DFT results

1. orthorhombic Ru₂Si (010)/cubic TiNiSn (110) stack: r²SCAN+rVV10 closest atomic contact across the interface 2.36 Å, interfacial dipole shift 0.63 eV
2. YLu₀.₅Sc₀.₅O₃/LaScO₃ heterojunction, coherently strained to (001)-oriented KNbO₃: a dielectric-dependent hybrid with spin–orbit coupling calculated bandgap of YLu0.5Sc0.5O3 6.723 eV, calculated bandgap of LaScO₃ 6.197 eV